We ran r2SCAN+rVV10 on Ga2S3 in Cmc21 and found that its unit cell volume (Z = 4) is 431.0 Å³ and its volume per atom is 21.55 Å³.
When WMo3S4Se4 in Pm is calculated with PET-OMAD-S+D3(BJ) (machine-learned potential), the unit cell volume is 211.2 Å³, the number of atoms in the cell is 12 and the volume per atom is 17.60 Å³.
When ZnNa2GeS3Te in Cm, monoclinic is calculated with r2SCAN+SOC, the unit cell volume (Z = 2) is 385.0 Å³ and the volume per atom is 24.06 Å³.
We ran GGA-PBE on PdPtSi2 in P2_1/m, monoclinic and found that its unit cell volume (8 atoms) is 121.8 Å³ and its volume per atom is 15.22 Å³.
When Kr (krypton) in P6_3/mmc, hexagonal is calculated with HSE06+D3, the unit cell volume is 113.2 Å³, the number of atoms in the cell is 2 and the volume per atom is 56.61 Å³.
We ran r2SCAN+rVV10 on ScLiCs2I6 in Fm-3m, cubic and found that its unit cell volume (40 atoms) is 1579 Å³.
When SnFe5 in P4/mmm, tetragonal is calculated with PET-OMat-S (machine-learned potential), the unit cell volume is 77.85 Å³, the number of atoms in the cell is 6 and the volume per atom is 12.97 Å³.
When tetragonal SrSnO3 in I4/mcm is calculated with GGA-PBEsol, the unit cell volume (20 atoms) is 265.3 Å³ and the volume per atom is 13.27 Å³.
When Al8RhRu3 in C2/m, monoclinic is calculated with r²SCAN, the unit cell volume (24 atoms) is 330.3 Å³ and the volume per atom is 13.76 Å³.
We ran r²SCAN on PbGaO(BO3) in P21/m and found that its unit cell volume (Z = 2) is 170.5 Å³.
We ran r²SCAN on ZnTa2O6 (zinc tantalate) in P321, trigonal and found that its unit cell volume is 310.8 Å³, its number of atoms in the cell is 27 and its volume per atom is 11.51 Å³.
We ran GGA-PBE on Mo2N (dimolybdenum nitride) in P6_3/mmc, hexagonal and found that its unit cell volume (Z = 2) is 72.64 Å³ and its volume per atom is 12.11 Å³.
When Ca3Bi2Ge3O12 in Ia-3d is calculated with r²SCAN, the unit cell volume is 2186 Å³ and the number of formula units Z is 8.
When TiCa2O4 in Pbam, orthorhombic is calculated with r²SCAN, the unit cell volume (14 atoms) is 169.3 Å³ and the volume per atom is 12.09 Å³.
When ScNi3Li4O8 in R-3m, rhombohedral is calculated with r²SCAN, the unit cell volume (hexagonal axes, 48 atoms) is 418.1 Å³.
We ran r²SCAN on Cd2Be4Se5S in P1 and found that its unit cell volume is 239.4 Å³ and its number of formula units Z is 1.